Calculated properties

1. Y2MgNi2 (space group Immm, #71): r²SCAN Vzz(Ni) 2.90 ×10²¹ V/m², EFG asymmetry parameter η at the Ni site 0.58, magnitude of CQ(Ni) 11.4 MHz, highest NQR transition frequency for Ni 5.98 MHz
2. Mg2Zn3S4Se (space group I-4m2), P substituting for S (next to 4 Zn), 1 in 12: HSE calculated max. energy gap near EF 2.189 eV, calculated HOMO-LUMO gap 0.748 eV, net spin magnetisation per cell 1 μB, maximum local spin moment 0.384 μB
3. CdZnSb3As (space group P41, #76): r²SCAN volume 31.4 A^3/atom
4. BN (space group P-6m2, #187): DFT-LDA lowest optical-branch frequency at the BZ center (negative for an imaginary mode) 54.48 1/cm